Compound; Space group; Theory; Result
NiFe2; I4/mmm, no. 139; PBE; conventional cell volume (6 atoms) 68.68 Å³
PbSnSe2; Cmmm; r2SCAN; "volume of the unit cell 908.6 Å³; number of formula units Z 8; volume per atom 28.39 Å³"
HgMg2BN3; P63/mmc, no. 194; LDA; "volume of the unit cell (14 atoms) 192.6 Å³; volume per atom 13.76 Å³"
Tb2B; R-3m, no. 166; HSE06; "unit cell volume (hexagonal axes, Z = 3) 228.6 Å³; volume per atom 25.41 Å³"
ZnBaO2; Cmcm, no. 63; WC; "unit cell volume 244.5 Å³; number of formula units Z 4; volume per atom 15.28 Å³"
InBN2; Cm; MACE-MPA-0 (machine-learned potential); "unit-cell volume 189.5 Å³; number of formula units Z 4"
Ti3Ag2Ge3; P21/c; r2SCAN; "volume of the conventional unit cell 1068 Å³; number of atoms in the cell 64; volume per atom 16.69 Å³"
LiO; P-6m2, no. 187; WC; "unit-cell volume 33.68 Å³; number of atoms in the cell 4; volume per atom 8.420 Å³"
Zn4SeSTe2; Fmm2, no. 42; r2SCAN; "conventional cell volume 790.1 Å³; number of atoms in the cell 32"
Al3ZnY3Si2; P-62m, no. 189; r²SCAN+SOC; unit cell volume (Z = 1) 175.9 Å³
Ir2BaB2; I4/mmm, no. 139; PET-OMat-S (machine-learned potential); "unit cell volume 182.8 Å³; number of atoms in the cell 10"
SrRa2P2O8; R-3m, no. 166; PET-MAD-S 1.6 (machine-learned potential); unit-cell volume (hexagonal axes, Z = 3) 593.0 Å³
C40 TaGe2; P6422, no. 181; r2SCAN; unit-cell volume (Z = 3) 144.3 Å³
PdPt3Si4; Pm, no. 6; SevenNet-0 (machine-learned potential); volume of the unit cell (Z = 1) 122.8 Å³
MnO; P42/mnm, no. 136; PBE+U; conventional cell volume (Z = 4) 117.0 Å³
NbVCO; P3m1, no. 156; PBE; unit cell volume (4 atoms) 41.11 Å³
Lu2AgSi3; Imm2; LDA; "cell volume V 214.8 Å³; number of atoms in the cell 12; volume per atom 17.90 Å³"
Cu4Pt; I4/m, no. 87; SOGGA; "cell volume (10 atoms) 120.5 Å³; volume per atom 12.05 Å³"
TaSbO5; I4mm, no. 107; PBEsol; "cell volume V (14 atoms) 259.9 Å³; volume per atom 18.56 Å³"
Si; C2/m, no. 12; r²SCAN0; unit cell volume (16 atoms) 331.8 Å³
ZnCu2Na2Te3; P63mc, no. 186; r2SCAN; "conventional cell volume 403.2 Å³; number of atoms in the cell 16"
SrTiP2O8; C2/m; r²SCAN+D3(BJ); "unit cell volume 305.6 Å³; number of atoms in the cell 24"
GaZnLi; P63/mmc, no. 194; r2SCAN; unit-cell volume (Z = 2) 93.06 Å³
rock-salt ScN; -; AM05; unit cell volume (Z = 4) 89.47 Å³
Tl3CsBr4; Pm-3m, no. 221; r²SCAN+rVV10; "volume of the unit cell 309.8 Å³; number of atoms in the cell 8; volume per atom 38.73 Å³"
TiNiTe3; R-3, no. 148; r2SCAN; "volume of the conventional unit cell (hexagonal axes) 734.7 Å³; number of formula units Z 6; volume per atom 24.49 Å³"
CdGeAs2; P-4m2, no. 115; PBEsol; "volume of the unit cell 100.9 Å³; number of atoms in the cell 4"
In2Ag7Mg2; Imm2, no. 44; r2SCAN; unit-cell volume (Z = 2) 419.5 Å³
Zn2CuBa; R-3m, no. 166; r2SCAN; unit cell volume (hexagonal axes, Z = 3) 281.2 Å³
MoV3N4; P-4m2, no. 115; r2SCAN; "cell volume 74.24 Å³; number of atoms in the cell 8; volume per atom 9.280 Å³"
AgZr; Pm-3m, no. 221; PBEsol; "volume of the conventional unit cell 39.03 Å³; number of atoms in the cell 2"
AlYB4; Pbam, no. 55; r2SCAN; "volume of the unit cell 244.8 Å³; number of formula units Z 4; volume per atom 10.20 Å³"